First-principles data

[Boltzmann equation in r2SCAN+U] Fe4CoZnO8 (R3m, no. 160), temperature: 300, grain: 50 (remark: without scattering by spins): mean lattice thermal conductivity at 300 K by the Boltzmann equation in r2SCAN+U = 16.23 W/(m K), lattice thermal conductivity in its worst direction at 300 K by the Boltzmann equation in r2SCAN+U = 16.02 W/(m K), ratio of the best direction's lattice thermal conductivity to the worst's at 300 K by the Boltzmann equation in r2SCAN+U = 1.02, mean lattice thermal conductivity in r2SCAN+U at 300 K in grains of 50 nm = 5.7 W/(m K)